Calculated properties

## monoclinic C10H2F4 (P21/c, #14)
r²SCAN+rVV10 results
Vzz at the H nucleus: 3.16 ×10²¹ V/m²
EFG asymmetry parameter η at the H site: 0.00
magnitude of the H quadrupole coupling constant: 0.218 MHz
maximum hydrogen nuclear quadrupole resonance (NQR) frequency: 0.164 MHz

## tetragonal Zr5VSb2 (I4/mcm, #140)
r2SCAN results
Vzz at the V nucleus: -1.37 ×10²¹ V/m²
EFG asymmetry parameter η at the V site: 0.00
magnitude of the V quadrupole coupling constant: 1.72 MHz
maximum vanadium nuclear quadrupole resonance (NQR) frequency: 0.368 MHz
Vzz at the Sb nucleus: -13.2 ×10²¹ V/m²
EFG asymmetry parameter η at the Sb site: 1

## FeNbO3F (P21/m)
r²SCAN+U results
Vzz at the F nucleus: -5.41 ×10²¹ V/m²
EFG asymmetry parameter η at the F site: 0.63

## C6H5O7PSSn2 (P-1)
r²SCAN+rVV10 results
Vzz at the P nucleus: -2.25 ×10²¹ V/m²
EFG asymmetry parameter η at the P site: 0.58
Vzz at the S nucleus: -1.88 ×10²¹ V/m²
EFG asymmetry parameter η at the S site: 0.97
magnitude of the S quadrupole coupling constant: 3.15 MHz
maximum sulfur nuclear quadrupole resonance (NQR) frequency: 1.81 MHz

## orthorhombic CeRhSb (Pnma, #62)
r2SCAN results
Vzz at the Rh nucleus: 5.57 ×10²¹ V/m²
EFG asymmetry parameter η at the Rh site: 0.56
Vzz at the Sb nucleus: 7.16 ×10²¹ V/m²
EFG asymmetry parameter η at the Sb site: 0.02
magnitude of the Sb quadrupole coupling constant: 94.0 MHz
maximum antimony nuclear quadrupole resonance (NQR) frequency: 28.2 MHz

## orthorhombic Ba2GeSi (Amm2, #38)
r2SCAN results
Vzz at the Ge nucleus: -9.72 ×10²¹ V/m²
EFG asymmetry parameter η at the Ge site: 0.73
magnitude of the Ge quadrupole coupling constant: 46.1 MHz
maximum germanium nuclear quadrupole resonance (NQR) frequency: 7.33 MHz
Vzz at the Si nucleus: 3.09 ×10²¹ V/m²
EFG asymmetry parameter η at the Si site: 0.93

## orthorhombic Sc3ON2 (Immm, #71)
r2SCAN results
Vzz at the O nucleus: 0.45 ×10²¹ V/m²
EFG asymmetry parameter η at the O site: 0.54
magnitude of the O quadrupole coupling constant: 0.277 MHz
maximum oxygen nuclear quadrupole resonance (NQR) frequency: 0.079 MHz
Vzz at the N nucleus: -0.25 ×10²¹ V/m²
EFG asymmetry parameter η at the N site: 0.82

## tetragonal SrHf2Pt2 (I4/mmm, #139)
r2SCAN results
Vzz at the Sr nucleus: 4.19 ×10²¹ V/m²
EFG asymmetry parameter η at the Sr site: 0.00
magnitude of the Sr quadrupole coupling constant: 30.9 MHz
maximum strontium nuclear quadrupole resonance (NQR) frequency: 5.15 MHz
EFG asymmetry parameter η at the Hf site: 0.00